* epsilon-indium monoselenide in P-6m2, No. 187: the single-layer tool (HSE06, on r2SCAN+rVV10's structure) band gap E_g of an isolated single layer at the HSE06 level 2.43 eV